Compound	Space group	lab value	Theory	Remark	Formation energy per atom [eV per atom]
Al$_{4}$V$_{2}$Y	I4/mmm, No. 139	-	SOGGA	-	-0.3
AlGaBaSe$_{4}$	P4/nbm, No. 125	-	MS0	-	-1.3
ZnCu$_{16}$Y$_{2}$	R3m, No. 160	-	r2SCAN	-	-0.1
demartinite (K$_{2}$SiF$_{6}$)	-	K2SiF6 (Fm-3m): formation enthalpy = -2956 kJ/mol (298 K)	r2SCAN	-	-3.4
Ca5Te4S	Immm	-	r2SCAN	-	-2.0
PaLiI$_{4}$	C2/m, No. 12	-	r²SCAN+rVV10	-	-1.2
MoPO5	C2/c	-	N12	-	-2.1
NiMg$_{8}$Li$_{2}$	C2/m, No. 12	-	r2SCAN	-	0.0
WLi$_{4}$O$_{5}$	I4, No. 79	-	revTPSS	doubtful: it includes the strain energy of another functional's geometry	-2.1
ordered Ba$_{0.5}$Ca$_{0.5}$Mn$_{2}$As$_{2}$	Pm, No. 6	-	PET-OMat-S (machine-learned potential)	not the ground state	-0.5
Zn$_{2}$GeO$_{4}$	I-42d, No. 122	-	WC	doubtful: it includes the strain energy of another functional's geometry	-1.6
WY$_{3}$O$_{7}$	Cmcm, No. 63	-	r²SCAN+U	-	-3.5